Computed values

rev-vdW-DF2 run on CdBrI [P3m1] finished: cell volume V (Z = 1) = 97.83 Å³
r2SCAN run on PuOCl [P4/nmm] finished: conventional cell volume (6 atoms) = 110.3 Å³